Formula & Symmetry & Theory & Remark & Result \\
\hline
AlPbGeH & P3m1 & PET-MAD-S 1.6 (machine-learned potential) & doubtful: it relaxed to a cell whose proportions differ from the given one's by over 8% & unit cell volume 79.53 Å³; number of formula units Z 1; volume per atom 19.88 Å³ \\
ZrNiIr & Imma & PET-OMat-S (machine-learned potential) & - & unit cell volume 185.6 Å³; number of atoms in the cell 12 \\
TaNbMoMn & P4mm & r2SCAN+rVV10 & - & unit cell volume (Z = 1) 61.47 Å³ \\
ZnMg$_4$O$_5$ & R$\bar{3}$m & rigid-ion Morse (force field) & - & unit cell volume (hexagonal axes) 282.9 Å³; number of formula units Z 3 \\
NiCo$_2$Ge$_2$ & Pmma & r2SCAN & - & unit cell volume 122.7 Å³; number of formula units Z 2; volume per atom 12.27 Å³ \\
Fe2VAl & Fm-3m & r2SCAN & - & unit cell volume 181.0 Å³; number of atoms in the cell 16 \\
Fe10O11 & P-1 & r2SCAN+U & - & unit cell volume (Z = 2) 438.5 Å³ \\
Sn$_3$PdAgAu$_7$ & Imm2 & PBEsol & - & unit cell volume (24 atoms) 434.1 Å³ \\
FeAgNaBr$_4$ & P2/m & HSE06 & - & unit cell volume (Z = 1) 198.4 Å³ \\
PbHgS2 & C2 & HSE06+D3 & - & unit cell volume (8 atoms) 190.7 Å³; volume per atom 23.84 Å³ \\
In$_4$CaBaAs$_2$P$_2$ & P$\bar{3}$m1 & r2SCAN+rVV10 & - & unit cell volume 270.8 Å³; number of formula units Z 1 \\
Co22B6Sb & Fm-3m & r2SCAN & - & unit cell volume (116 atoms) 1148 Å³ \\
Sn2CdHgSe4 & Pm & r2SCAN+D3(BJ) & doubtful: two programs disagree under rev-vdW-DF2 & unit cell volume 240.6 Å³; number of formula units Z 1 \\
InCuCaBa & R3m & PBEsol & - & unit cell volume (hexagonal axes, 12 atoms) 402.1 Å³ \\
NdNi2P2 & I4/mmm & SevenNet-0 (machine-learned potential) & - & unit cell volume 148.7 Å³; number of formula units Z 2 \\
Rb4Zr3Se14 & C2/c & r2SCAN+rVV10 & - & unit cell volume (84 atoms) 2514 Å³ \\
MnCs$_2$F$_5$ & P4/mmm & LDA & not the ground state & unit cell volume 156.4 Å³; number of formula units Z 1 \\
OsBaRb$_2$O$_6$ & Fm$\bar{3}$m & r2SCAN & - & unit cell volume (Z = 4) 706.0 Å³; volume per atom 17.65 Å³ \\
gamma′-GaNi$_3$ & - & r2SCAN & - & unit cell volume (4 atoms) 44.32 Å³ \\
In$_3$PO$_4$ & R3 & r2SCAN+U & - & unit cell volume (hexagonal axes, Z = 3) 427.7 Å³ \\
Pb2MnWO6 & Fm-3m & r2SCAN+U & - & unit cell volume (40 atoms) 531.6 Å³ \\
YI$_3$ & R$\bar{3}$ & HSE06+D3 & - & unit cell volume (hexagonal axes) 952.3 Å³; number of formula units Z 6 \\
C$_8$H$_7$EuO$_9$S & P$\bar{1}$ & r2SCAN+rVV10 & - & unit cell volume 550.7 Å³; number of atoms in the cell 52 \\
AgF2 & C2/m & r2SCAN+rVV10 & - & unit cell volume (6 atoms) 78.90 Å³ \\